[r2SCAN+rVV10] Fr4Ca3Br10 (I4/mmm): volume = 38.4 Å³ per atom
[r2SCAN with HSE06 band edges] In₂BaO₄ (#11), Inᵢ, at the chemical potential limit most favorable to the defect (remark: further charges may be stable): formation energy with Fermi level at valence band top (charge +3) = -4.44 eV
[r2SCAN+rVV10] Sn₂Ba₆NS (#225): formation energy = -1.05 eV per atom
[DFT-r2SCAN] Ir₃LaGe₂ (#191): interband ε2 (0.5 eV) = 26, interband ε2 (0.75 eV) = 40, interband ε2 (1 eV) = 19, interband ε2 (1.25 eV) = 15, interband ε2 (1.5 eV) = 20, interband ε2 (2 eV) = 17
[DFT-r2SCAN] Al₂AuPdBa (#129): quadrupole coupling size (Pd) = 167 MHz, highest NQR line (Pd) = 50.1 MHz
[DFT-r2SCAN] RuHoSr₂O₆ (#14) (remark: 4f levels left out): energy above hull = 0.0 meV/atom, density = 6.57 g/cm³, net moment without 4f moments = 0.00 μB per formula unit
[r2SCAN+rVV10] vacancy-ordered double perovskite Cs2PtBr6 (Fm-3m), at 300 K: cubic forces at classical thermal displacements percent of harmonic = 22, four phonon percent of heat carrying phonons scattering = 14, tunnelling percent of conductivity = 11
[DFT-HSE06] Ti₈O₁₃ (#148): calculated band gap = 0.53 eV